Computed values

PdCa₅O₆ in C2/m
functional: r2SCAN
largest on-site spin moment (sphere-integrated): 1.24 μ_B

CoBa₂O₄ in Pnma
functional: HSE06
computed bandgap: 3.19 eV

WCrBaO₆ in C2
functional: HSE06
computed minimum vertical gap between the valence and conduction bands: 2.74 eV
computed energy gap including spin-orbit interaction: 2.70 eV

CuLa₂O₄ in Cmce, +3% uniaxial strain along [010], other dimensions held
functional: r2SCAN
⟨d_NN⟩: 2.177 Å
smallest first-neighbour distance of oxygen: 1.912 Å
maximum distance from O to its first-shell neighbors: 2.744 Å

InVO4 in Cmcm, In vacancy
functional: r2SCAN with HSE06 band edges
emission FWHM at 300 K for electron capture in charge state -2: 0.78 eV

TiLa₃As₅ in P6₃/mcm
functional: r2SCAN
La 5d contribution to N(E_F) in states per eV per La atom: 0.088
La 4f contribution to N(E_F) in states per eV per La atom: 0.051
Ti 3d contribution to N(E_F) in states per eV per Ti atom: 0.25
As 4s contribution to N(E_F) in states per eV per As atom: 0.005
As 4p contribution to N(E_F) in states per eV per As atom: 0.25

XeBr2 in P4/m
functional: r2SCAN+rVV10
atomic volume: 42.2 Å3/atom

Sc₂TeSe₂ in Immm, Br dopant on a Se site, in the growth that favours it most
functional: r2SCAN+rVV10 with HSE06 band edges
formation energy (E_F = E_g/2): 0.03 eV